CH8N4O4Te (space group P-1), +2% biaxial strain in the (100) plane, other dimensions held by rVV10 -> energy relative to the unstrained cell 1.166 meV/atom, mean in-plane stress, positive in tension 0.944 GPa
zinc-blende CdSe, -3% biaxial strain in the (110) plane by r²SCAN -> energy relative to the unstrained cell 12.08 meV/atom, mean in-plane stress, positive in tension -2.196 GPa
BaAg2SiS2Te2 (space group C2, no. 5), +2.4% biaxial strain in the (001) plane, other dimensions held by GGA-PBEsol -> energy relative to the unstrained cell 5.734 meV/atom, mean in-plane stress, positive in tension 1.417 GPa
Ba2Ir3O8 (space group C2/m, no. 12), +1.2% biaxial strain in the (001) plane by MACE-MPA-0 (machine-learned potential) -> energy relative to the unstrained cell 1.183 meV/atom, mean in-plane stress, positive in tension 0.997 GPa
B2 IrAl (space group Pm-3m, no. 221), +0.75% uniaxial strain along [001] by HSE -> energy relative to the unstrained cell 0.248 meV/atom, uniaxial stress, positive in tension 1.647 GPa
Te (space group P3_121, no. 152), +2.4% uniaxial strain along [0001] by r²SCAN -> energy relative to the unstrained cell 2.624 meV/atom, uniaxial stress, positive in tension 0.997 GPa
CuAlTe2 (space group I-42d), +0.8% uniaxial strain along [100] by r²SCAN -> energy relative to the unstrained cell 0.253 meV/atom, uniaxial stress, positive in tension 0.551 GPa
NaNiO2 (space group P21/c), +1.5% shear strain between [100] and [010] by PET-OMat-S (machine-learned potential) -> energy relative to the unstrained cell 0.394 meV/atom, shear stress 0.819 GPa